Computed values

tetragonal LaInAs$_2$O$_8$ [I-4]; r2SCAN; powder SHG coefficient: 0.34 pm/V; largest second-harmonic generation d coefficient for all-parallel polarisations: 0.46 pm/V; Miller's rule coefficient Δ: 0.012 pm/V
monoclinic AuAg$_2$SrBr$_8$ [P2/m]; r²SCAN+rVV10; shortest Au–Br bond length: 2.49 Å; shortest Ag–Br bond length: 2.65 Å; shortest Sr–Br bond length: 2.99 Å
K5SbTe [P63/mmc]; HSE06+D3; ΔH$_f$: -0.8 eV atom⁻¹
3R-niobium disulfide [R3m]; r²SCAN+rVV10; conduction-band effective mass: 3.10 m_0
tetragonal Co$_4$YSb$_2$ [P4$_2$/mnm]; r²SCAN + SOC; m$_{orb}$(Co) for M ∥ c: 0.089 μ_B; Co orbital magnetic moment (spin quantization axis along a): 0.073 μ_B
trigonal SrI$_2$·6H$_2$O [P321]; r²SCAN+rVV10; 2p-projected electron count per O site in the occupied bands: 5.0; band center ε_2p − E$_{VBM}$ of occupied O states: -5.28 eV; 1s-projected electron count per H site in the occupied bands: 0.4; band center ε_1s − E$_{VBM}$ of occupied H states: -8.04 eV; 5p-projected electron count per I site in the occupied bands: 5.6; band center ε_5p − E$_{VBM}$ of occupied I states: -1.10 eV
orthorhombic CoMnSi$_3$ [Pbcn]; r2SCAN; shear modulus: 130 GPa; Young's modulus (Y): 321 GPa
Hf4CoNi3Ge4 [I-42m], -1% biaxial strain in the (001) plane; PET-OMat-S (machine-learned potential); ΔE vs. the undeformed cell: 1.853 meV per atom; average in-plane stress (tensile positive): -1.981 GPa
orthorhombic Zr$_3$MgCeN$_6$ [Cmc2$_1$]; r2SCAN; K$_0$: 196 GPa
tetragonal CuPt$_3$Rh$_2$ [P4/mmm]; r2SCAN; volume per atom: 14 Å^3/atom
PbTe (100) [Fm-3m]/MoTe$_2$ (0001) [P6$_3$/mmc] stack, coincidence cell 2; r²SCAN+rVV10; ideal work of separation: 0.342 J/m2; shortest nearest-neighbor distance across the interface: 3.71 Å; interface dipole: 0.0160 eV
La3CuSnSe7 [P63], +2% biaxial strain in the (0001) plane; HSE06; calculated direct gap E$_g$,dir: 2.467 eV
triclinic RhCoCa$_2$O$_6$ [P-1]; r²SCAN+U; ΔH$_f$: -1.9 eV atom⁻¹
trigonal Ge$_2$PtS$_2$Te [P3m1]; rev-vdW-DF2; volume per atom: 21 Å^3/atom
monoclinic W$_2$InCuO$_8$ [C2/c]; r2SCAN; effective longitudinal optical phonon frequency: 59 meV
orthorhombic InMnNO [Pmc2$_1$]; r2SCAN (remark: not the ground state; without LO-TO splitting); maximum zone-center phonon frequency (no LO-TO splitting): 556 cm^-1
Y2Sc6C [Fm-3m]; PBEsol (remark: without LO-TO splitting); maximum zone-center phonon frequency (no LO-TO splitting): 399 cm^-1
monoclinic BiMg$_2$Sr$_4$AsSb$_2$ [Pm]; PBEsol; softest optical mode frequency at q = 0 (negative if unstable): 49.28 cm^-1
monoclinic Ga$_2$Ru$_2$Y$_2$C [C2/m]; r2SCAN; 4d-projected electron count per Y site in the occupied bands: 1.9; occupied Y 4d band center relative to the Fermi level: -2.48 eV; 4d-projected electron count per Ru site in the occupied bands: 7.3; occupied Ru 4d band center relative to the Fermi level: -2.67 eV; 4s-projected electron count per Ga site in the occupied bands: 1.1; occupied Ga 4s band center relative to the Fermi level: -6.79 eV
tetragonal ZnPd$_4$Sr$_2$As$_3$ [P-4m2]; r2SCAN (remark: metallic, and in good metals electrons carry most of the heat); Pugh ratio (K/G): 3.23; longitudinal speed of sound: 4.20 km s⁻¹; transverse wave speed c$_T$: 1.96 km s⁻¹; Debye sound velocity v$_D$: 2.21 km s⁻¹; T$_D$: 244 K; κ$_L$,min: 0.62 W m⁻¹ K⁻¹
double perovskite NbLa$_2$LiO$_6$, (001) in-plane biaxial strain of -0.5%; r2SCAN; softest optical mode frequency at q = 0 (negative if unstable): 72.06 cm^-1; direction-averaged optical dielectric constant: 4.600; orientationally averaged refractive index in the long-wavelength limit: 2.145
tetragonal AlGaCo$_4$Mn$_2$ [P4/mmm]; r2SCAN; real permittivity ε′ at 633 nm: 12; imaginary part of the dielectric constant at a wavelength of 633 nm: 16
PdRhBaSb$_2$, (100) surface slab, thickness ≈ 9 Å, indices referred to the ordered cell; HSE06; calculated band gap: 0.0 eV
hexagonal ReCaBaN$_3$ [P6$_3$/mmc]; HSE06; calculated lowest direct bandgap: 3.61 eV; calculated electronic band gap E$_g$ with SOC included: 3.32 eV; calculated spin-orbit-corrected direct band-gap energy: 3.55 eV